According to DFT-PBEsol, BeCdZn2S4 (Cm, No. 8) has a heat of formation of -0.80 eV/atom.
At the DFT-r2SCAN level, LaPd7P2 (I4/mmm, No. 139) shows a heat of formation of -0.62 eV/atom.
At the DFT-r2SCAN level, PdCrTiO6 (P42nm, No. 102) shows a heat of formation of -1.97 eV/atom.
According to r2SCAN+rVV10, HgGe2S4 (I4/m) has a heat of formation of -0.26 eV/atom.
At the DFT-r2SCAN level, Cs2CuCl2F4 (I4/mmm, No. 139) shows a heat of formation of -1.97 eV/atom.
At the DFT-r2SCAN level, SrMgIn11 (C2/m, No. 12) shows a heat of formation of -0.13 eV/atom.
According to DFT-r2SCAN, Ba2NiRhIn4 (Amm2, No. 38) has a heat of formation of -0.49 eV/atom.
According to DFT-r2SCAN, MgGaSn2 (Cmmm, No. 65) has a heat of formation of 0.07 eV/atom.
At the DFT-PBEsol level, Rb2CdSnTe4 (I-42m) shows a heat of formation of -0.62 eV/atom.
At the DFT-r2SCAN level, SrHgBe2F8 (C2/m, No. 12) shows a heat of formation of -3.19 eV/atom.
According to r2SCAN+U, Ni3Cr10O18 (P-3) has a heat of formation of -2.10 eV/atom.
At the DFT-r2SCAN level, trirutile ZnSb2O6 shows a heat of formation of -1.59 eV/atom.